Computed values

Formula  Space group  System  Functional  Result
triclinic Y₁₇Bi₆InO₃₆(210) surface  P1, no. 1  -  r2SCAN  E_surf 0.96 J m-2
Ca4Pd7Au6  Im-3m  -  r2SCAN  Bader volume averaged over Ca sites 12.7 Å^3; Bader volume averaged over Pd sites 19.1 Å^3; Bader volume averaged over Au sites 23.2 Å^3
monoclinic Ga₃N₂O₂F₁₁  C2/m, no. 12  -  HSE06  computed smallest direct band-gap energy Eg,dir 4.68 eV
AgB2AsO6  C2/c  -  r2SCAN+rVV10  elastic constant C46 -7.2 GPa
hexagonal Ba₂SrAg₆  P6/mmm, no. 191  -  r2SCAN  imaginary part of the interband dielectric function at 3 eV 5.0; imaginary part of the interband dielectric function at 5 eV 3.4
sulvanite-type Cu₃VSe₄  -  H interstitial defect (Hᵢ)  r2SCAN with HSE06 band edges  number of unpaired spins in charge state +1 0.00; number of unpaired spins in charge state 0 1; number of unpaired spins in charge state -1 0.00
cubic Zr₂MoRh  Fm3̄m, no. 225  -  HSE06  softest optical mode frequency at q = 0 (negative if unstable) 172.2 cm⁻¹
β-SbO2  C2/c  F on O's site, site 8f at 0.19 0.45 0.68  r2SCAN with HSE06 band edges  number of unpaired spins in charge state +1 0.00; number of unpaired spins in charge state 0 1; number of unpaired spins in charge state -1 0.00